[LDA] TaNb3S8 [#12]: unit cell volume = 422.9 Å³, number of atoms in the cell = 24
[PBEsol] Mg3ZnS4 [#221]: unit cell volume = 135.8 Å³, number of atoms in the cell = 8
[SevenNet-l3i5 (machine-learned potential)] Tl2OsCl3Br3 [#42]: unit cell volume (36 atoms) = 1099 Å³, volume per atom = 30.53 Å³
[r2SCAN] ScZnGe [#62]: unit cell volume (12 atoms) = 207.5 Å³
[r2SCAN] NaCaIrH6 [#216]: unit cell volume = 369.4 Å³, number of formula units Z = 4, volume per atom = 10.26 Å³
[SevenNet-l3i5 (machine-learned potential)] NiSi2 [#225]: unit cell volume (Z = 4) = 160.6 Å³, volume per atom = 13.38 Å³
[PBEsol] Hf3InN [#221]: unit cell volume = 86.12 Å³, number of formula units Z = 1, volume per atom = 17.22 Å³
[PBEsol] ScGaN2 [#123]: unit cell volume = 42.11 Å³, number of formula units Z = 1, volume per atom = 10.53 Å³
[r2SCAN] NbRu5 [#65]: unit cell volume (Z = 2) = 171.2 Å³
[r2SCAN] Tl2GaGe2Si2BO12 [C2/c]: unit cell volume = 2320 Å³, number of formula units Z = 8
[r2SCAN] Pt2In3Al [Pn-3m]: unit cell volume = 249.7 Å³, number of formula units Z = 2
[PBEsol] Tl2GeClBr3 [#71]: unit cell volume (Z = 2) = 444.7 Å³
[r²SCAN+rVV10] LaNi2Ge2 [#139]: unit cell volume (10 atoms) = 171.2 Å³, volume per atom = 17.12 Å³
[WC] MgCd2Se3 [#36]: unit cell volume (24 atoms) = 658.0 Å³, volume per atom = 27.42 Å³
[PET-OMat-S (machine-learned potential)] SrPd2O6 [#162]: unit cell volume = 128.7 Å³, number of atoms in the cell = 9, volume per atom = 14.30 Å³
[PBE+D3] MgZnTe2 [#115]: unit cell volume = 125.2 Å³, number of formula units Z = 1